Simulation summary

orthorhombic SRO, Hf at infinite dilution by DFT-r2SCAN (remark: it replaces Ru) → E_sol at the solubility limit 0.02 eV, volume change of the host lattice 7.3 Å³ per solute atom
WMoO₆ (P4mm, No. 99), -2% (001) biaxial strain by PET-MAD-S 1.6 (machine-learned potential) (remark: without LO-TO splitting) → highest Γ-point phonon frequency 1060 cm⁻¹